First-principles data

HoNiAl2 (Cmcm), (001) surface, ending in Al over HoNi / r2SCAN / surface energy per unit area 1.89 J m-2
Pt1 Y1 Zn11 (C2/m) / r2SCAN / C11 144 GPa / C12 78.8 GPa / C13 77.7 GPa / C22 158 GPa / C23 81.9 GPa / C33 160 GPa
Gd3 Mo1 O7 (P212121), (011) surface plane, top layer a half layer of O, then O, O, 2 O, 2 O, 3 Gd, 2 Mo, 3 Gd, 2 O, 2 O, O, O, 2 O and 2 O, from the bulk band edges / HSE06 / CBM depth below vacuum 3.16 eV
Cu1 S6 Ta2 (C2/m) / r2SCAN+rVV10 / intraband plasma frequency 1.47 eV / square root of the mean-square Fermi velocity 2.05 ×10⁵ m/s / resistivity–mean free path product (ρλ) 53.4 ×10⁻¹⁶ Ω m² / lowest free-carrier plasma energy 0.71 eV / highest plasma frequency ωp in any direction 2.20 eV / resistivity–mean free path product along the best axis 28.5 ×10⁻¹⁶ Ω m²